First-principles data

GW (G₀W₀@HSE06) predicts that Sc2Te3 in C2/m has a computed energy gap of 1.0 eV. hybrid DFT (HSE06) predicts that HfZr2SiC4 in P3m1 ((11-20) in-plane biaxial strain of +0.75%) has a computed energy gap of 1.3 eV. DFT (r2SCAN) gives Ti4C in R-3m a computed energy gap of 0.0 eV. rVV10 gives Br in Cmce (at 2 GPa) a computed energy gap of 1.0 eV. DFT (r2SCAN) gives AuSb2As in R-3m a computed energy gap of 0.0 eV. hybrid DFT (HSE06) predicts that CoAsS in P213 has a computed energy gap of 1.8 eV. Experimentally, CoAsS (cobaltite, Pca21) has a band gap of 0.6 eV (298 K). hybrid DFT (HSE06) gives Tl2MgCl4 in Cmce a computed energy gap of 4.8 eV. DFT (LDA) gives CuInSn6 in R-3 (uniaxial strain ε = -3.6% along [1-100]) a computed energy gap of 0.0 eV. hybrid DFT (HSE06) predicts that D019 Ti3In in P6_3/mmc has a computed energy gap of 0.0 eV. r2SCAN+rVV10 predicts that RbKTlCl3 in P21/m has a computed energy gap of 3.4 eV. hybrid DFT (HSE06) gives Mg2Fe7O12 in C2/c a computed energy gap of 1.4 eV. r2SCAN+U gives MgCoTeO6 in P-31c a computed energy gap of 1.4 eV.